r²SCAN predicts that CaAgAuIn [F-43m] has an ε_1 at 633 nm of -20 and an imaginary part of the dielectric function at 633 nm of 8.8.
r²SCAN predicts that the (310) surface of BaTaO3 [Pm-3m] has a surface energy σ of 1.2 J/m2.
r²SCAN predicts that Ca3N2 [R-3c] has a phonon free energy F_ph(50 K) of 50 meV per atom, a phonon free energy F_ph(100 K) of 48 meV per atom, a phonon free energy F_ph(200 K) of 38 meV per atom, a phonon free energy F_ph(298 K) of 19 meV per atom, a phonon free energy F_ph(600 K) of -80 meV per atom and a phonon free energy F_ph(1000 K) of -269 meV per atom.
r²SCAN predicts that Y2Ti3Si4 [P21/c] has a mean atoms-in-molecules (AIM) charge on Y of 1.55 e, a mean atoms-in-molecules (AIM) charge on Ti of 1.20 e and a mean atoms-in-molecules (AIM) charge on Si of -1.68 e.